When HfTi3O8 (space group Ia-3) is calculated with HSE06, of the electrons alone, at long wavelengths, the refraction index is 2.458 and the Δn is 0.000. We ran revPBE+D3 on 6H-Ba3ZnSb2O9 (remark: of the electrons alone, at long wavelengths) and found that its refraction index is 2.08 and its Δn is 0.0403. We ran HSE06+D3 on La2MgTiO6 (space group P21/c) (remark: of the electrons alone, at long wavelengths) and found that its refraction index is 2.12 and its Δn is 0.0315. We ran HSEsol on ErFeO3 orthoferrite (remark: of the electrons alone, at long wavelengths) and found that its refraction index is 2.24 and its Δn is 0.0570.